Calculations on Sc2S3 (space group Fddd) with GGA-PBEsol yield a lowest optical phonon frequency at Γ (imaginary shown as negative) of 76.13 cm⁻¹. Calculations on the (0001) facet of Bi₃Se₃O (space group P6₃/m) (film thickness 12.1 Å) with HSE (remark: doubtful: it includes the strain energy of another functional's geometry) yield a surface energy per unit area of 0.2 J/m². With r2SCAN+rVV10, we obtain for the Al(111)/HfS₂(0001) interface (remark: this method failed a lab check: work of separation) a work of separation of 0.51 J/m². With HSE, we obtain for an O monovacancy in β-TaON (space group P2₁/c) (remark: further charges may be stable) a 0–0 transition energy for hole capture starting from charge state +1 of 2.35 eV, a relaxation energy E_rel (hole capture, initial charge +1) of 0.67 eV, an average vibrational quantum for hole capture by a center of charge +1 of 53 meV, a lower limit on the Huang–Rhys factor for hole capture by a center of charge +1 of 12.8, a classical barrier ΔE_b for non-radiative hole capture in the +1 charge state of 1.04 eV and a PL peak position for radiative hole capture by the +1 charge state of 1.67 eV. Calculations on K2Li2TiSe4 (space group C2/m) with r²SCAN yield a lowest optical phonon frequency at Γ (imaginary shown as negative) of -134.6 cm⁻¹. With mBEEF, we obtain for an atomically thin sheet of ordered In₀.₅Ga₀.₅S (space group Cm) (1 monolayer) (remark: doubtful: it includes the strain energy of another functional's geometry) a ΔE_f of -0.6 eV per atom. With AMSET without the carriers' screening of phonons (r2SCAN's bands fitted to HSE06's, with spin-orbit coupling), we obtain for CeSr₂O₄ (space group Pbam) an AMSET-calculated electron mobility μ_e at 900 K of 0.0 cm²/Vs, a maximum n-type power factor at 900 K (AMSET) of 0.4 μW/(cm K²), a S (AMSET, n_e = 10¹⁹ cm⁻³, T = 900 K) of -667 μV/K, a zT_max (n-type, 900 K, assumed κ_lat) of 0.03, an electron mobility μ_e at 900 K along the second-highest-mobility axis (AMSET) of 0.0 cm²/Vs and an electron POP scattering rate at 900 K (undoped crystal) of 1390.3 per ps. Calculations on Ru₆ScP₄ (space group P6̄m2) with GGA-PBEsol yield an electronic DOS in a window of about ±0.4 eV centered on the Fermi energy of 0.467 states/eV per atom. With r²SCAN, we obtain for Al₉Co₃Si (space group P6₃/mmc) a ħω_p of 3.6 eV, a r.m.s. band velocity at the Fermi level of 0.53 ×10⁶ m/s, an electron–phonon coupling-weighted log-average phonon energy ħω_log of 28 meV, an Allen–Dynes root-mean-square phonon frequency ω_2 of 32 meV, a product λ⟨ω²⟩ of electron-phonon coupling strength and mean-square phonon energy of 220 meV² and a λ-weighted median phonon energy of 30 meV. Calculations on Ba2AlPaO6 (space group Fm-3m) with r2SCAN shifted to the HSE06 gap yield an E_onset (direct absorption, α = 10/μm) of 5.86 eV, an α at 589 nm (direct transitions only) of 0.00 per μm and an ideal solar conversion efficiency of a 0.5 micron thick PV cell without phonon-assisted absorption of 0.0 %. Calculations on Zn₂AgMn (space group P4/mmm) with r²SCAN yield a volume-normalised absorption cross-section of a small spherical particle in water over 400–700 nm of 22 μm²/μm³ and a volume-normalised absorption cross-section of a small spherical particle in water over 700–1350 nm of 3.1 μm²/μm³. Calculations on IrPtLaP₂ (space group I4̄m2) with GGA-PBEsol yield a B_0 of 125 GPa. With rVV10, we obtain for TiP₂O₆F₂ (space group P3̄m1) (+1.5% equibiaxial strain in (0001), other strain components zero) a calculated E_g (direct) of 2.165 eV. With r2SCAN+U, we obtain for CuTmB₅O₁₀ (space group Ibam) a net non-4f magnetic moment of 1 μB per formula unit and a magnetisation excluding the 4f contribution of 0.071 T. With r2SCAN+rVV10, we obtain for amorphous W/Zr-doped TiO₂ (8 cation % W and 7 cation % Zr) (remark: a learned potential made the glass) a harmonic specific heat at 500 K of 0.707 J g⁻¹ K⁻¹ and a harmonic specific heat at 600 K of 0.735 J g⁻¹ K⁻¹. With GGA-PBEsol, we obtain for Pb2BiNbO6 (space group C2/m) a B_0 of 122 GPa. Calculations on 1L-MoTe₂ on a Ru(0001) electrode with r2SCAN+rVV10 with HSE06 band edges (remark: this method failed a lab check: a barrier's change between two contacts, against spectra) yield an electron Schottky barrier of 0.736 eV and a hole Schottky barrier of 0.639 eV. With r²SCAN, we obtain for HgKRb₂F₆ (space group P1̄) a depth of the opposite-spin VBM below the overall VBM of 0.16 eV and a CBM offset between the two spin channels of 3.89 eV. With r²SCAN, we obtain for Ni₆NbZr (space group Pmm2) a shear modulus μ of 77.3 GPa and a Young's modulus E of 206 GPa. Calculations on SnKCsTe₂Se (space group P1̄) with r2SCAN+rVV10 yield a V_zz at the Cs nucleus of -5.29 ×10²¹ V/m², an EFG asymmetry parameter η at the Cs site of 0.82, an absolute value of eQV_zz/h at the cesium nucleus of 0.439 MHz, a frequency of the uppermost Cs NQR line of 0.087 MHz, a V_zz at the K nucleus of -0.39 ×10²¹ V/m² and an EFG asymmetry parameter η at the K site of 0.98. With BLYP, we obtain for Sn₂Y₃Ge₂ (space group Cmcm) (remark: doubtful: it includes the strain energy of another functional's geometry) a ΔE_f of -0.6 eV per atom. Calculations on the (110) facet of SnAuAs (space group C2) (terminated by As over Au) with r2SCAN+rVV10 yield a vacuum work function of 4.8 eV. Calculations on the (101̄) facet of BaP₂ (space group P2₁/c) (terminated by half a layer of Ba over Ba and P, from the bulk band edges) with r2SCAN+rVV10 yield an E_vac − E_CBM of 2.7 eV. Calculations on ilmenite-type NiMnO3 (space group R-3) with r2SCAN+U yield a directionally averaged linear thermal expansion coefficient α_L at 1000 K of 9.4 ppm/°C and a directionally averaged linear thermal expansion coefficient α_L at 1300 K of 9.5 ppm/°C.